{"compound": "SnY4Te3", "space_group": "I4/mmm, tetragonal", "method": "r²SCAN+rVV10", "real part of the dielectric function at 633 nm": 5.1, "imaginary part of the dielectric function at 633 nm": 8.5}
{"compound": "Ti6FeCo", "space_group": "I4/mmm", "method": "DFT (r2SCAN)", "real part of the dielectric function at 633 nm": 2.0, "imaginary part of the dielectric function at 633 nm": 23}
{"compound": "Sc6Ge2Se3S", "space_group": "C2/m, monoclinic", "method": "DFT (r2SCAN)", "real part of the dielectric function at 633 nm": 4.7, "imaginary part of the dielectric function at 633 nm": 12}
{"compound": "Bi2Sc2Ba", "space_group": "I4/mmm, tetragonal", "method": "r²SCAN+rVV10", "real part of the dielectric function at 633 nm": 9.8, "imaginary part of the dielectric function at 633 nm": 10}
{"compound": "Rh3VMg2", "space_group": "P4/mmm, tetragonal", "method": "DFT (r2SCAN)", "real part of the dielectric function at 633 nm": -0.18, "imaginary part of the dielectric function at 633 nm": 26}
{"compound": "In4Au3AgSr2", "space_group": "P-4m2, tetragonal", "method": "DFT (r2SCAN)", "real part of the dielectric function at 633 nm": -15, "imaginary part of the dielectric function at 633 nm": 18}
{"compound": "Pt3NiLa2Ge4", "space_group": "P-4m2, tetragonal", "method": "DFT (r2SCAN)", "real part of the dielectric function at 633 nm": -2.4, "imaginary part of the dielectric function at 633 nm": 12}
{"compound": "MgNiGa2", "space_group": "Cmcm", "method": "DFT (r2SCAN)", "real part of the dielectric function at 633 nm": 0.48, "imaginary part of the dielectric function at 633 nm": 16}
{"compound": "Y6Sb5Se", "space_group": "C2/m, monoclinic", "method": "r²SCAN+rVV10", "real part of the dielectric function at 633 nm": 10, "imaginary part of the dielectric function at 633 nm": 11}
{"compound": "Sn12InPd4", "space_group": "Im-3, cubic", "method": "DFT (r2SCAN)", "real part of the dielectric function at 633 nm": -16, "imaginary part of the dielectric function at 633 nm": 26}
{"compound": "Pd2Sr2Ge3", "space_group": "Cmcm, orthorhombic", "method": "DFT (r2SCAN)", "real part of the dielectric function at 633 nm": 3.5, "imaginary part of the dielectric function at 633 nm": 11}
{"compound": "AlMo2Ti", "space_group": "F-43m, cubic", "method": "DFT (r2SCAN)", "real part of the dielectric function at 633 nm": 3.5, "imaginary part of the dielectric function at 633 nm": 23}
{"compound": "La4ZnAl3", "space_group": "P4/mmm", "method": "DFT (r2SCAN)", "real part of the dielectric function at 633 nm": -2.5, "imaginary part of the dielectric function at 633 nm": 23}
{"compound": "Pu2Os3Si", "space_group": "R-3m", "method": "DFT (r2SCAN)", "real part of the dielectric function at 633 nm": -6.1, "imaginary part of the dielectric function at 633 nm": 30}
{"compound": "YRhAl2", "space_group": "Cmcm", "method": "DFT (r2SCAN)", "real part of the dielectric function at 633 nm": -3.9, "imaginary part of the dielectric function at 633 nm": 17}
{"compound": "RuCo4Nb", "space_group": "F-43m, cubic", "method": "DFT (r2SCAN)", "real part of the dielectric function at 633 nm": 1.6, "imaginary part of the dielectric function at 633 nm": 28}